NH₄Co(HCO₂)Cl₂ [C2/c]
functional: r2SCAN+U+rVV10
E(VB) − E(VB−1) in the spin channel of the valence-band maximum: 0.03 eV